First-principles data

Calculations on a random alloy of ScSi0.233Ga0.767 (Cmcm) with r²SCAN yield a volume of 19.5 Å³/atom.
Calculations on BaSr2Ti3O9 (P4/mmm) (+1% biaxial strain in the (100) plane) with LDA+U yield a volume of 12.1 Å³/atom.